Computed values

Within PBEsol+DMFT, RhCu₂Ga in P4/mmm, no. 123 ([110] axis strained uniaxially by +2%) is found to have a γ_el of 2.264 mJ/(mol K²). Within DFT-r2SCAN, Pd₈ZnIn₂ in C2/m, no. 12 is found to have an energy above the ground-state hull of 65 meV atom⁻¹, a cohesive energy per atom of 3.98 eV/atom, a DOS at E_F of 0.35 per eV per atom, a band-structure Sommerfeld coefficient γ_band of 9.1 mJ/(mol K²) and a ρ of 11.06 g/cm^3. Sr₅CaTe₆ in C2/m, no. 12 was studied in r²SCAN+rVV10, where its C_V at 50 K equals 156 J/(mol K), its C_V at 100 K equals 248 J/(mol K), its C_V at 200 K equals 284 J/(mol K), its C_V at 298 K equals 293 J/(mol K), its C_V at 600 K equals 298 J/(mol K) and its C_V at 1000 K equals 299 J/(mol K). Within PBEsol+DMFT, ScWRu in Imma is found to have a γ_el of 6.075 mJ/(mol K²). Within r²SCAN+rVV10, quasi-harmonic to first order, at constant pressure, with the electrons' part, if any, Fe₃RuS₈ in P2/m, no. 10 is found to have a heat capacity at constant pressure at 300 K (r2SCAN) of 247 J/(mol K). Within DFT-r2SCAN, CaPtGaAl2 in I4mm is found to have an energy above the ground-state hull of 38 meV atom⁻¹, a cohesive energy per atom of 4.38 eV/atom, a DOS at E_F of 0.37 per eV per atom, a band-structure Sommerfeld coefficient γ_band of 4.35 mJ/(mol K²), a ρ of 6.21 g/cm^3 and an energy of formation including the spin-orbit interaction of -0.815 eV/atom. Ag₅Zn₂Ga₅ in C2/m, no. 12 was studied in DFT-r2SCAN, where its energy above the ground-state hull equals 79 meV atom⁻¹, its cohesive energy per atom equals 2.57 eV/atom, its DOS at E_F equals 0.27 per eV per atom, its band-structure Sommerfeld coefficient γ_band equals 7.6 mJ/(mol K²) and its ρ equals 8.05 g/cm^3. Within DFT-r2SCAN, La₃YS₄ in C2/m, no. 12 is found to have an energy above the ground-state hull of 7 meV atom⁻¹, a cohesive energy per atom of 5.85 eV/atom, a DOS at E_F of 0.53 per eV per atom, a band-structure Sommerfeld coefficient γ_band of 10.00 mJ/(mol K²) and a ρ of 5.40 g/cm^3. MnRhCu2 in P4/mmm was studied in DFT-r2SCAN, where its energy above the ground-state hull equals 38 meV atom⁻¹, its cohesive energy per atom equals 4.29 eV/atom, its DOS at E_F equals 0.40 per eV per atom, its band-structure Sommerfeld coefficient γ_band equals 3.80 mJ/(mol K²) and its ρ equals 9.25 g/cm^3. WRu3 in Pmmn was studied in DFT-r2SCAN, where its energy above the ground-state hull equals 16 meV atom⁻¹, its cohesive energy per atom equals 6.75 eV/atom, its DOS at E_F equals 0.99 per eV per atom, its band-structure Sommerfeld coefficient γ_band equals 9.32 mJ/(mol K²), its ρ equals 14.38 g/cm^3 and its energy of formation including the spin-orbit interaction equals -0.029 eV/atom. Within DFT-r2SCAN, C15 PuIr₂ is found to have an energy above the ground-state hull of 0.0 meV atom⁻¹, a cohesive energy per atom of 6.53 eV/atom, a DOS at E_F of 1.21 per eV per atom, a band-structure Sommerfeld coefficient γ_band of 8.55 mJ/(mol K²), a ρ of 19.31 g/cm^3 and an energy of formation including the spin-orbit interaction of -0.731 eV/atom. Experimentally, it has a formation enthalpy of -195 kJ/mol (298 K, Knudsen effusion mass spectrometry). Within DFT-r2SCAN, Sr₁₀TiRu₄O₂₀ in I4/mmm, no. 139 is found to have an energy above the ground-state hull of 5 meV atom⁻¹, a cohesive energy per atom of 5.54 eV/atom, a DOS at E_F of 0.18 per eV per atom, a band-structure Sommerfeld coefficient γ_band of 14.3 mJ/(mol K²) and a ρ of 5.71 g/cm^3. Co₄Ga in I4/m, no. 87 ((001) plane strained biaxially by -1.2%) was studied in PBEsol+DMFT, where its γ_el equals 49.850 mJ/(mol K²). Within DFT-r2SCAN, LaScNi₂Ge₂ in P3̄m1, no. 164 is found to have an energy above the ground-state hull of 0.0 meV atom⁻¹, a cohesive energy per atom of 5.01 eV/atom, a DOS at E_F of 0.40 per eV per atom, a band-structure Sommerfeld coefficient γ_band of 5.64 mJ/(mol K²) and a ρ of 6.82 g/cm^3. Within PBEsol, harmonic, LiCoPd2 in P-6m2 is found to have a ratio of upper to lower edge frequency of the lowest phonon band gap (PBEsol, 1 if no gap) of 1, a ZPE (PBEsol) of 36.9 meV atom⁻¹ and a vibrational contribution to the entropy at T = 298 K from DFT-PBEsol of 125.2 J/(mol K). Ca₃PdAu₃ in C2/m, no. 12 was studied in DFT-r2SCAN, where its energy above the ground-state hull equals 26 meV atom⁻¹, its cohesive energy per atom equals 3.73 eV/atom, its DOS at E_F equals 0.32 per eV per atom, its band-structure Sommerfeld coefficient γ_band equals 5.32 mJ/(mol K²), its ρ equals 8.21 g/cm^3 and its energy of formation including the spin-orbit interaction equals -0.786 eV/atom. Within DFT-r2SCAN, LaScPt₂Zn in I4̄m2, no. 119 is found to have an energy above the ground-state hull of 45 meV atom⁻¹, a cohesive energy per atom of 5.23 eV/atom, a DOS at E_F of 0.75 per eV per atom, a band-structure Sommerfeld coefficient γ_band of 8.85 mJ/(mol K²), a ρ of 10.19 g/cm^3 and an energy of formation including the spin-orbit interaction of -1.056 eV/atom. KZnGa₃P₄ in P3m1, no. 156 was studied in r²SCAN, harmonic, where its r2SCAN ratio of the top to the bottom of the first phonon gap (1 if gapless) equals 1.04, its phonon zero-point energy computed with the r2SCAN functional equals 41.0 meV atom⁻¹ and its vib. entropy (298 K, r2SCAN) equals 260.1 J/(mol K). Within DFT-PBEsol, TaCoCuAl in F4̄3m, no. 216 is found to have a lowest Γ-point phonon frequency excluding acoustic modes (imaginary reported as negative) of 147.0 cm⁻¹, a direction-averaged CLTE at 300 K of 9.211 ×10⁻⁶ K⁻¹, a Grüneisen parameter at 300 K of 1.927, a constant-pressure heat capacity (Cp) at 300 K of 93.72 J/(mol K) and an entropy at 298.15 K of 125.68 J/(mol K). LiMgPdSb in F4̄3m, no. 216 was studied in DFT-r2SCAN, where its energy above the ground-state hull equals 91 meV atom⁻¹, its cohesive energy per atom equals 3.09 eV/atom, its DOS at E_F equals 0.10 per eV per atom, its band-structure Sommerfeld coefficient γ_band equals 0.92 mJ/(mol K²), its ρ equals 6.27 g/cm^3 and its energy of formation including the spin-orbit interaction equals -0.606 eV/atom. InSe₃ in P1, no. 1 was studied in r²SCAN+rVV10, harmonic (remark: relaxed again to a b axis 6% shorter than its try's), where its r2SCAN ratio of the top to the bottom of the first phonon gap (1 if gapless) equals 1.26, its phonon zero-point energy computed with the r2SCAN functional equals 24.3 meV atom⁻¹ and its vib. entropy (298 K, r2SCAN) equals 169.6 J/(mol K). Ge₃C in Imm2, no. 44 was studied in DFT-PBEsol, where its direction-averaged CLTE at 300 K equals 5.103 ×10⁻⁶ K⁻¹, its Grüneisen parameter at 300 K equals 0.760, its constant-pressure heat capacity (Cp) at 300 K equals 83.36 J/(mol K) and its entropy at 298.15 K equals 99.32 J/(mol K). PdAu₃Al in C2/m, no. 12 was studied in DFT-r2SCAN, where its energy above the ground-state hull equals 52 meV atom⁻¹, its cohesive energy per atom equals 3.91 eV/atom, its DOS at E_F equals 0.28 per eV per atom, its band-structure Sommerfeld coefficient γ_band equals 3.30 mJ/(mol K²), its ρ equals 14.67 g/cm^3 and its energy of formation including the spin-orbit interaction equals -0.327 eV/atom. CoFe₇B₄ in Amm2, no. 38 was studied in PBEsol+DMFT, where its γ_el equals 141.5 mJ/(mol K²).